First-principles data

Calculations on MoWPt4 [C2/m] with PET-OMAD-S (machine-learned potential) yield an energy relative to the composition-weighted average of WPt₂ and MoPt₂ in their Immm forms of -0.047 meV per atom.